{"compound": "C16H14K2N6O5", "space_group": "C2", "method": "r²SCAN", "NLO coefficient d_powder [pm/V]": 0.46, "max. d_SHG (all polarizations parallel) [pm/V]": 0.73, "Miller's delta [pm/V]": 0.098}